Boltzmann equation in PET-MAD, on a structure that the potential relaxed and DFT didn't predicts that Al₂Rb₂B₂O₇ in P3̄1c (temperature: 300) has a relative weight of the Wigner coherence term in κ_lat at 300 K (BTE with an ML interatomic potential) of 23 %, a MLIP-BTE ratio of four-phonon to total scattering for heat-conducting modes at T = 300 K of 18 % and a phonon mean-free-path at a normalised accumulated thermal conductivity of 0.5 at 300 K (Peierls–Boltzmann equation, ML interatomic potential) of 1.8 nm.
Boltzmann equation in PET-MAD, on a structure that the potential relaxed and DFT didn't predicts that CsCd4As3 in P4/mmm (temperature: 300) has a relative weight of the Wigner coherence term in κ_lat at 300 K (BTE with an ML interatomic potential) of 11 %, a MLIP-BTE ratio of four-phonon to total scattering for heat-conducting modes at T = 300 K of 16 % and a phonon mean-free-path at a normalised accumulated thermal conductivity of 0.5 at 300 K (Peierls–Boltzmann equation, ML interatomic potential) of 10.4 nm.
Boltzmann equation in PET-MAD, on a structure that the potential relaxed and DFT didn't predicts that lanthanum arsenate in P2₁/c (temperature: 300) has a relative weight of the Wigner coherence term in κ_lat at 300 K (BTE with an ML interatomic potential) of 16 %, a MLIP-BTE ratio of four-phonon to total scattering for heat-conducting modes at T = 300 K of 8 % and a phonon mean-free-path at a normalised accumulated thermal conductivity of 0.5 at 300 K (Peierls–Boltzmann equation, ML interatomic potential) of 11.5 nm.
Boltzmann equation in PET-OMat, on a structure that the potential relaxed and DFT didn't predicts that ThCeN₂Se in P3m1 (temperature: 300) has a relative weight of the Wigner coherence term in κ_lat at 300 K (BTE with an ML interatomic potential) of 1 %, a MLIP-BTE ratio of four-phonon to total scattering for heat-conducting modes at T = 300 K of 5 % and a phonon mean-free-path at a normalised accumulated thermal conductivity of 0.5 at 300 K (Peierls–Boltzmann equation, ML interatomic potential) of 44.3 nm.
Boltzmann equation in PET-MAD, on a structure that the potential relaxed and DFT didn't gives potassium peroxide in Cmce (temperature: 300) a relative weight of the Wigner coherence term in κ_lat at 300 K (BTE with an ML interatomic potential) of 8 %, a MLIP-BTE ratio of four-phonon to total scattering for heat-conducting modes at T = 300 K of 11 % and a phonon mean-free-path at a normalised accumulated thermal conductivity of 0.5 at 300 K (Peierls–Boltzmann equation, ML interatomic potential) of 14.8 nm.
Boltzmann equation in PET-MAD, on a structure that the potential relaxed and DFT didn't gives LiNbO3-type MgTiO3 in R3c (temperature: 300) a relative weight of the Wigner coherence term in κ_lat at 300 K (BTE with an ML interatomic potential) of 5 %, a MLIP-BTE ratio of four-phonon to total scattering for heat-conducting modes at T = 300 K of 4 % and a phonon mean-free-path at a normalised accumulated thermal conductivity of 0.5 at 300 K (Peierls–Boltzmann equation, ML interatomic potential) of 25.8 nm.
Boltzmann equation in PET-MAD, on a structure that the potential relaxed and DFT didn't gives SnHg₂Se₄ in I4̄ (temperature: 300) a relative weight of the Wigner coherence term in κ_lat at 300 K (BTE with an ML interatomic potential) of 9 %, a MLIP-BTE ratio of four-phonon to total scattering for heat-conducting modes at T = 300 K of 26 % and a phonon mean-free-path at a normalised accumulated thermal conductivity of 0.5 at 300 K (Peierls–Boltzmann equation, ML interatomic potential) of 45.0 nm.
Boltzmann equation in PET-MAD, on a structure that the potential relaxed and DFT didn't gives Hg₂GeS₄ in P4̄2m (temperature: 300) a relative weight of the Wigner coherence term in κ_lat at 300 K (BTE with an ML interatomic potential) of 7 %, a MLIP-BTE ratio of four-phonon to total scattering for heat-conducting modes at T = 300 K of 20 % and a phonon mean-free-path at a normalised accumulated thermal conductivity of 0.5 at 300 K (Peierls–Boltzmann equation, ML interatomic potential) of 40.8 nm.
Boltzmann equation in PET-MAD, on a structure that the potential relaxed and DFT didn't gives SrBi2O6 in P-31m (temperature: 300) a relative weight of the Wigner coherence term in κ_lat at 300 K (BTE with an ML interatomic potential) of 3 %, a MLIP-BTE ratio of four-phonon to total scattering for heat-conducting modes at T = 300 K of 5 % and a phonon mean-free-path at a normalised accumulated thermal conductivity of 0.5 at 300 K (Peierls–Boltzmann equation, ML interatomic potential) of 36.8 nm.
Boltzmann equation in PET-MAD, on a structure that the potential relaxed and DFT didn't predicts that AgK₃Ge₄ in Pmmn (temperature: 300) has a relative weight of the Wigner coherence term in κ_lat at 300 K (BTE with an ML interatomic potential) of 13 %, a MLIP-BTE ratio of four-phonon to total scattering for heat-conducting modes at T = 300 K of 10 % and a phonon mean-free-path at a normalised accumulated thermal conductivity of 0.5 at 300 K (Peierls–Boltzmann equation, ML interatomic potential) of 12.6 nm.
Boltzmann equation in PET-MAD, on a structure that the potential relaxed and DFT didn't predicts that GaCs₆Sb₃ in P2₁/m (temperature: 300) has a relative weight of the Wigner coherence term in κ_lat at 300 K (BTE with an ML interatomic potential) of 32 %, a MLIP-BTE ratio of four-phonon to total scattering for heat-conducting modes at T = 300 K of 13 % and a phonon mean-free-path at a normalised accumulated thermal conductivity of 0.5 at 300 K (Peierls–Boltzmann equation, ML interatomic potential) of 9.9 nm.
Boltzmann equation in PET-MAD, on a structure that the potential relaxed and DFT didn't gives AcICl₂ in P2₁/m (temperature: 300) a relative weight of the Wigner coherence term in κ_lat at 300 K (BTE with an ML interatomic potential) of 6 %, a MLIP-BTE ratio of four-phonon to total scattering for heat-conducting modes at T = 300 K of 9 % and a phonon mean-free-path at a normalised accumulated thermal conductivity of 0.5 at 300 K (Peierls–Boltzmann equation, ML interatomic potential) of 18.4 nm.
Boltzmann equation in PET-MAD, on a structure that the potential relaxed and DFT didn't gives CoAs2 in P21/c (temperature: 300) a relative weight of the Wigner coherence term in κ_lat at 300 K (BTE with an ML interatomic potential) of 1 %, a MLIP-BTE ratio of four-phonon to total scattering for heat-conducting modes at T = 300 K of 5 % and a phonon mean-free-path at a normalised accumulated thermal conductivity of 0.5 at 300 K (Peierls–Boltzmann equation, ML interatomic potential) of 66.3 nm.
Boltzmann equation in PET-MAD, on a structure that the potential relaxed and DFT didn't gives AlZnKN₂ in P3m1 (temperature: 300) a relative weight of the Wigner coherence term in κ_lat at 300 K (BTE with an ML interatomic potential) of 1 %, a MLIP-BTE ratio of four-phonon to total scattering for heat-conducting modes at T = 300 K of 8 % and a phonon mean-free-path at a normalised accumulated thermal conductivity of 0.5 at 300 K (Peierls–Boltzmann equation, ML interatomic potential) of 17.1 nm.
Boltzmann equation in PET-MAD, on a structure that the potential relaxed and DFT didn't gives ZnMgBaS₃ in Cmcm (temperature: 300) a relative weight of the Wigner coherence term in κ_lat at 300 K (BTE with an ML interatomic potential) of 10 %, a MLIP-BTE ratio of four-phonon to total scattering for heat-conducting modes at T = 300 K of 8 % and a phonon mean-free-path at a normalised accumulated thermal conductivity of 0.5 at 300 K (Peierls–Boltzmann equation, ML interatomic potential) of 8.6 nm.
Boltzmann equation in PET-MAD, on a structure that the potential relaxed and DFT didn't predicts that ScCuS₂ in P3m1 (temperature: 300) has a relative weight of the Wigner coherence term in κ_lat at 300 K (BTE with an ML interatomic potential) of 3 %, a MLIP-BTE ratio of four-phonon to total scattering for heat-conducting modes at T = 300 K of 11 % and a phonon mean-free-path at a normalised accumulated thermal conductivity of 0.5 at 300 K (Peierls–Boltzmann equation, ML interatomic potential) of 46.5 nm.